[r²SCAN] Ca₃In₂Ga₂ (space group C2/m): C44 = 37.8 GPa, C55 = 35.8 GPa, C66 = 16.1 GPa, C15 = 4.6 GPa, C25 = -2.2 GPa, C35 = 13.0 GPa